At the HSE06 level, Ga2S2Se (I4_1md, #109) shows an electronic permittivity of 4.93, a refractive index of 2.22, a birefringence of 0.061, a reflectance below the gap of 0.144 and an electronic polarisability of 16.5 Å³ per formula unit.

At the r2SCAN level, Ba2CaIn2O6 (I4/mmm) shows an electronic permittivity of 4.13, an ionic permittivity of 18.1, a refractive index of 2.03, a birefringence of 0.061, a reflectance below the gap of 0.116 and an electronic polarisability of 21.4 Å³ per formula unit.

According to HSE06, AlF6FeIn (C2, #5) has an electronic permittivity of 2.35, a refractive index of 1.53, a birefringence of 0.005, a reflectance below the gap of 0.044 and an electronic polarisability of 10.5 Å³ per formula unit.

At the HSE06 level, Pt4SeS3 (P-4m2) shows an electronic permittivity of 10.7, a refractive index of 3.27, a birefringence of 0.575, a reflectance below the gap of 0.283 and an electronic polarisability of 28.3 Å³ per formula unit.

According to HSE06, AsCuF7 (Imma, #74) has an electronic permittivity of 1.98, a refractive index of 1.41, a birefringence of 0.057, a reflectance below the gap of 0.029 and an electronic polarisability of 7.42 Å³ per formula unit.

At the HSE06 level, γ-tungsten(VI) oxide shows an electronic permittivity of 4.89, a refractive index of 2.21, a birefringence of 0.258, a reflectance below the gap of 0.142 and an electronic polarisability of 7.23 Å³ per formula unit. When it is measured, the electronic permittivity is 5 (300 K), the refractive index is 2.5 (single crystal, 298 K, mean of principal indices, modified Chaulnes method) and the size of the birefringence is 0.42 (single crystal, 298 K, maximum birefringence, modified Chaulnes method).

At the HSE06 level, Ag2CdS3SiTe (Cm, #8) shows an electronic permittivity of 6.17, a refractive index of 2.48, a birefringence of 0.104, a reflectance below the gap of 0.182 and an electronic polarisability of 29.3 Å³ per formula unit.

According to r²SCAN and r²SCAN+rVV10, hafnium(IV) iodide (C2/c, #15) has an electronic permittivity of 4.76, an ionic permittivity of 2.20, a refractive index of 2.18, a birefringence of 0.124, a reflectance below the gap of 0.138 and an electronic polarisability of 26.8 Å³ per formula unit.

At the HSE06 level, CdHgSe2 (P3m1, #156) shows an electronic permittivity of 7.92, a refractive index of 2.81, a birefringence of 0.054, a reflectance below the gap of 0.226 and an electronic polarisability of 19.1 Å³ per formula unit.

At the r²SCAN+U and HSE06 level, NiCoFeO4 (Imma) shows an electronic permittivity of 5.76, an ionic permittivity of 4.16, a refractive index of 2.40, a birefringence of 0.185, a reflectance below the gap of 0.170 and an electronic polarisability of 10.1 Å³ per formula unit.

According to HSE06, Ag2F6Pt (R-3, #148) has an electronic permittivity of 2.88, a refractive index of 1.70, a birefringence of 0.101, a reflectance below the gap of 0.067 and an electronic polarisability of 11.2 Å³ per formula unit.

At the r²SCAN and HSE06 level, MnS4Zn3 (P3m1, #156) shows an electronic permittivity of 5.12, an ionic permittivity of 2.95, a refractive index of 2.26, a birefringence of 0.012, a reflectance below the gap of 0.150 and an electronic polarisability of 22.1 Å³ per formula unit.

According to HSE06, Mg2InTaN4 (I-42m) has an electronic permittivity of 5.07, a refractive index of 2.25, a birefringence of 0.170, a reflectance below the gap of 0.148 and an electronic polarisability of 15.1 Å³ per formula unit.

At the HSE06 level, Ca2O7Ru2 (Ima2, #46) shows an electronic permittivity of 7.44, a refractive index of 2.73, a birefringence of 0.228, a reflectance below the gap of 0.215 and an electronic polarisability of 21.7 Å³ per formula unit.

According to HSE06, CsO8P2Sb (P-3, #147) has an electronic permittivity of 2.55, a refractive index of 1.60, a birefringence of 0.003, a reflectance below the gap of 0.053 and an electronic polarisability of 15.4 Å³ per formula unit.

At the r2SCAN level, Ba3O9PdSn2 (P-3m1, #164) shows an electronic permittivity of 6.94, an ionic permittivity of 13.6, a refractive index of 2.63, a birefringence of 0.003, a reflectance below the gap of 0.202 and an electronic polarisability of 32.7 Å³ per formula unit.